{"formula": "tetragonal YGeS", "sg": "P4/nmm, #129", "xc": "HSE06", "volume of the conventional unit cell (6 atoms) [Å³]": 124.8}
{"formula": "MoAg4", "sg": "I4/mmm", "xc": "PBEsol", "volume of the conventional unit cell (10 atoms) [Å³]": 161.8}
{"formula": "cubic Cu₃Mg₂Si", "sg": "P4₁32, #213", "xc": "r²SCAN", "volume of the conventional unit cell (Z = 4) [Å³]": 335.8}
{"formula": "cubic MnUBa₂S₆", "sg": "Fm3̄m, #225", "xc": "SOGGA", "volume of the conventional unit cell (40 atoms) [Å³]": 937.5, "volume per atom [Å³]": 23.44}